DFT results

Sc4NiCu (space group F-43m) by r²SCAN → V/N 18.9 Å^3/atom